Calculated properties

formula	space group	theory	result
RbBiCoF6	P3	r2SCAN+U	n-type DOS effective mass 4.0 mₑ; N_c at 300 K 2e+20 cm^-3; CB1–CB2 separation within the CBM spin channel 0.44 eV; energy offset to the CBM of the other spin channel 0.38 eV; hole effective mass m_h* 8.5 mₑ; hole DOS mass m_dh 9.5 mₑ
C4H5N3O4S	P21/c	r2SCAN+rVV10	n-type DOS effective mass 5.2 mₑ; N_c at 300 K 3e+20 cm^-3; ΔE to next CB 0.00 eV; hole effective mass m_h* 4.3 mₑ; hole DOS mass m_dh 5.5 mₑ; effective density of states for holes at T = 300 K 3.2e+20 cm^-3